Computed values

- cubic BiNb3 in Pm-3n: r2SCAN meta-GGA net magnetization 0.00 Bohr magnetons per atom
- monoclinic Mn2Rb3As2F13 in C2/m: r2SCAN+U net magnetization 0.00 Bohr magnetons per atom
- orthorhombic GaNiYGe2 in Cmmm: r2SCAN meta-GGA net magnetization 0.00 Bohr magnetons per atom
- KYSiS4 in P21: HSEsol net magnetization 0.00 Bohr magnetons per atom
- Mn6ZnGaC2 in Fm-3m: GGA-PBE net magnetization 0.00 Bohr magnetons per atom
- hexagonal EuLiAs in P63/mmc: r2SCAN+rVV10 net magnetization 2.33 Bohr magnetons per atom
- elpasolite CoKRb2F6: r2SCAN meta-GGA net magnetization 0.00 Bohr magnetons per atom
- tetragonal FeMn8Ge in P4/n: r2SCAN meta-GGA net magnetization 0.00 Bohr magnetons per atom
- β-nickel monosulfide: GGA-PBE net magnetization 0.00 Bohr magnetons per atom
- orthorhombic PbBa in Cmcm: r2SCAN meta-GGA net magnetization 0.00 Bohr magnetons per atom
- Co4GeBi in P-6m2: DFT-LDA net magnetization 0.20 Bohr magnetons per atom
- monoclinic Fe4BaS7 in Cm: r2SCAN meta-GGA net magnetization 0.00 Bohr magnetons per atom
- hexagonal Ru3Zr3As2P in P-62m: r2SCAN meta-GGA net magnetization 0.00 Bohr magnetons per atom
- hexagonal AlTi7 in P-6m2: r2SCAN meta-GGA net magnetization 0.00 Bohr magnetons per atom
- hexagonal Ta5Ge3C in P63/mcm: GGA-PBEsol net magnetization 0.00 Bohr magnetons per atom
- L12 Fe3Pt in Pm-3m, (111) surface, 6.4 Å film: GGA-PBEsol net magnetization 2.23 Bohr magnetons per atom
- Cu2WS4 in P-42m: r2SCAN+D4 net magnetization 0.00 Bohr magnetons per atom
- hexagonal Be2Hf in P63/mmc: r2SCAN meta-GGA net magnetization 0.00 Bohr magnetons per atom
- orthorhombic NbVO4 (100) in Imm2, thickness t = 3.9 Å: GGA-PBEsol net magnetization 0.33 Bohr magnetons per atom
- monoclinic Pb2Rb2Si4O11 in C2: r2SCAN meta-GGA net magnetization 0.00 Bohr magnetons per atom
- cubic MgPb2TeO6: r2SCAN meta-GGA net magnetization 0.00 Bohr magnetons per atom
- NaCl-type zinc telluride: r2SCAN+rVV10 net magnetization 0.00 Bohr magnetons per atom
- NiFe2TcO6 in Pc: r2SCAN+U net magnetization 0.50 Bohr magnetons per atom
- PbYCl5 in P-1: r2SCAN+rVV10 net magnetization 0.00 Bohr magnetons per atom